First-principles data

SrTiF₆·2H₂O in P2₁/c, monoclinic | r²SCAN | Ti NQCC (absolute value): 6.27 MHz | Ti NQR frequency ν_NQR (highest line): 1.32 MHz
PtCrTi₂N in P4/mmm, tetragonal | r²SCAN | Cr NQCC (absolute value): 17.0 MHz | Cr NQR frequency ν_NQR (highest line): 8.52 MHz | N-site V_zz: 1.36 ×10²¹ V/m² | (V_xx − V_yy)/V_zz at the N site: 0.25 | N NQCC (absolute value): 0.671 MHz | N NQR frequency ν_NQR (highest line): 0.544 MHz
MgZrTa in Cmme | r²SCAN | Zr NQCC (absolute value): 26.6 MHz | Zr NQR frequency ν_NQR (highest line): 7.77 MHz | Ta-site V_zz: -14.2 ×10²¹ V/m² | (V_xx − V_yy)/V_zz at the Ta site: 0.99 | Ta NQCC (absolute value): 1085 MHz | Ta NQR frequency ν_NQR (highest line): 208 MHz
CaMoB₂O₆ in C2/c, monoclinic | r2SCAN+U | Mo NQCC (absolute value): 7.31 MHz | Mo NQR frequency ν_NQR (highest line): 1.96 MHz | B-site V_zz: 2.73 ×10²¹ V/m² | (V_xx − V_yy)/V_zz at the B site: 0.06 | B NQCC (absolute value): 2.68 MHz | B NQR frequency ν_NQR (highest line): 1.34 MHz
Cr₂Ba₂OSe₂F₂ in I4/mmm, tetragonal | r²SCAN | Cr NQCC (absolute value): 22.0 MHz | Cr NQR frequency ν_NQR (highest line): 11.0 MHz | O-site V_zz: -6.75 ×10²¹ V/m² | (V_xx − V_yy)/V_zz at the O site: 0.00 | O NQCC (absolute value): 4.18 MHz | O NQR frequency ν_NQR (highest line): 1.25 MHz
HfZr2Fe3 in P4/mmm | r²SCAN | Zr NQCC (absolute value): 3.55 MHz | Zr NQR frequency ν_NQR (highest line): 1.07 MHz
CrMn₂F₆ in P4₂/mnm, tetragonal | r2SCAN+U | Cr NQCC (absolute value): 38.9 MHz | Cr NQR frequency ν_NQR (highest line): 19.6 MHz
Au₄ZrSc in P4/mmm, tetragonal | r²SCAN | Zr NQCC (absolute value): 13.8 MHz | Zr NQR frequency ν_NQR (highest line): 4.15 MHz
Ga₃Co₂Sc in P6/mmm, hexagonal | r²SCAN | Co NQCC (absolute value): 45.3 MHz | Co NQR frequency ν_NQR (highest line): 9.70 MHz | Ga-site V_zz: -10.5 ×10²¹ V/m² | (V_xx − V_yy)/V_zz at the Ga site: 0.67 | Ga NQCC (absolute value): 43.3 MHz | Ga NQR frequency ν_NQR (highest line): 23.2 MHz
HgLaRbS₃ in Cmcm, orthorhombic | r2SCAN+rVV10 | La NQCC (absolute value): 23.7 MHz | La NQR frequency ν_NQR (highest line): 4.71 MHz
GaPdZr₂ in P4/mmm, tetragonal | r²SCAN | Pd NQCC (absolute value): 65.4 MHz | Pd NQR frequency ν_NQR (highest line): 19.6 MHz | Ga-site V_zz: -6.57 ×10²¹ V/m² | (V_xx − V_yy)/V_zz at the Ga site: 0.00 | Ga NQCC (absolute value): 27.2 MHz | Ga NQR frequency ν_NQR (highest line): 13.6 MHz
NaSr2IO6 in P21/c | r²SCAN | Sr NQCC (absolute value): 31.4 MHz | Sr NQR frequency ν_NQR (highest line): 5.13 MHz | I-site V_zz: -0.31 ×10²¹ V/m² | (V_xx − V_yy)/V_zz at the I site: 0.67 | I NQCC (absolute value): 5.21 MHz | I NQR frequency ν_NQR (highest line): 1.45 MHz
Ir₄MgLa₂Si₃ in P4̄m2, tetragonal | r²SCAN | Mg NQCC (absolute value): 2.05 MHz | Mg NQR frequency ν_NQR (highest line): 0.615 MHz
LiHSeO₃ in P2₁2₁2₁, orthorhombic | r²SCAN | H NQCC (absolute value): 0.171 MHz | H NQR frequency ν_NQR (highest line): 0.137 MHz | Se-site V_zz: -37.5 ×10²¹ V/m² | (V_xx − V_yy)/V_zz at the Se site: 0.41
CsNbO₈P₂ in P2₁/c, monoclinic | r²SCAN | Nb NQCC (absolute value): 53.0 MHz | Nb NQR frequency ν_NQR (highest line): 8.82 MHz
ScLa₂Sb₂ in P4/mbm, tetragonal | r2SCAN+rVV10 | Sc NQCC (absolute value): 0.420 MHz | Sc NQR frequency ν_NQR (highest line): 0.090 MHz | Sb-site V_zz: -4.44 ×10²¹ V/m² | (V_xx − V_yy)/V_zz at the Sb site: 0.51 | Sb NQCC (absolute value): 58.3 MHz | Sb NQR frequency ν_NQR (highest line): 16.7 MHz
Ga₂CaO₄ in Ama2, orthorhombic | r²SCAN | Ga NQCC (absolute value): 16.0 MHz | Ga NQR frequency ν_NQR (highest line): 8.89 MHz
Pb₂RbCsF₆ in Amm2, orthorhombic | r²SCAN | Rb NQCC (absolute value): 17.6 MHz | Rb NQR frequency ν_NQR (highest line): 8.81 MHz | Pb-site V_zz: -15.5 ×10²¹ V/m² | (V_xx − V_yy)/V_zz at the Pb site: 0.02
Mo₂Ba₃O₉ in R3̄c, rhombohedral | r²SCAN | Mo NQCC (absolute value): 4.66 MHz | Mo NQR frequency ν_NQR (highest line): 1.40 MHz
C₁₈H₁₀Br₂N₂O₄ in P2₁/c, monoclinic | r2SCAN+rVV10 | Br NQCC (absolute value): 582 MHz | Br NQR frequency ν_NQR (highest line): 292 MHz
Mg₂SrBaF₈ in I4̄, tetragonal | r²SCAN | Sr NQCC (absolute value): 10.9 MHz | Sr NQR frequency ν_NQR (highest line): 1.81 MHz
Ca12Ni6In in Im-3 | r²SCAN | Ni NQCC (absolute value): 7.46 MHz | Ni NQR frequency ν_NQR (highest line): 3.77 MHz | In-site V_zz: 0.00 ×10²¹ V/m²
ReBaF₈ in P4/nmm, tetragonal | r²SCAN | Re NQCC (absolute value): 913 MHz | Re NQR frequency ν_NQR (highest line): 274 MHz
Ga₂Ir₂Sc in P4/mbm, tetragonal | r²SCAN | Ga NQCC (absolute value): 15.3 MHz | Ga NQR frequency ν_NQR (highest line): 8.65 MHz
Li2MgGeBr6 in R3 | r2SCAN+rVV10 | Ge NQCC (absolute value): 0.808 MHz | Ge NQR frequency ν_NQR (highest line): 0.135 MHz
AlNi₃MnLa in P6̄m2, hexagonal | r²SCAN | Mn NQCC (absolute value): 40.6 MHz | Mn NQR frequency ν_NQR (highest line): 12.2 MHz | Ni-site V_zz: -1.34 ×10²¹ V/m² | (V_xx − V_yy)/V_zz at the Ni site: 0.55 | Ni NQCC (absolute value): 5.25 MHz | Ni NQR frequency ν_NQR (highest line): 2.75 MHz
C6H12Cl4Hg2N4 in Fddd | r2SCAN+rVV10 | Cl NQCC (absolute value): 36.7 MHz | Cl NQR frequency ν_NQR (highest line): 18.4 MHz
InCrSc₂C in P4/mmm, tetragonal | r²SCAN | Cr NQCC (absolute value): 44.2 MHz | Cr NQR frequency ν_NQR (highest line): 22.1 MHz | In-site V_zz: -4.31 ×10²¹ V/m² | (V_xx − V_yy)/V_zz at the In site: 0.00 | In NQCC (absolute value): 80.4 MHz | In NQR frequency ν_NQR (highest line): 13.4 MHz
Ga₄NiMnSc₂ in Amm2, orthorhombic | r²SCAN | Ni NQCC (absolute value): 13.0 MHz | Ni NQR frequency ν_NQR (highest line): 6.98 MHz
GaNi₃La₂ in P6₃/mmc, hexagonal | r²SCAN | Ga NQCC (absolute value): 36.6 MHz | Ga NQR frequency ν_NQR (highest line): 18.3 MHz
Ba₂GdCmO₆ in Fm3̄m, cubic | r²SCAN | Gd NQCC (absolute value): 181 MHz | Gd NQR frequency ν_NQR (highest line): 90.6 MHz | O-site V_zz: 4.74 ×10²¹ V/m² | (V_xx − V_yy)/V_zz at the O site: 0.00 | O NQCC (absolute value): 2.93 MHz | O NQR frequency ν_NQR (highest line): 0.880 MHz
AlNi₂Mg₂ in C2/c, monoclinic | r²SCAN | Ni NQCC (absolute value): 13.7 MHz | Ni NQR frequency ν_NQR (highest line): 7.07 MHz | Al-site V_zz: -3.41 ×10²¹ V/m² | (V_xx − V_yy)/V_zz at the Al site: 0.44 | Al NQCC (absolute value): 12.1 MHz | Al NQR frequency ν_NQR (highest line): 3.50 MHz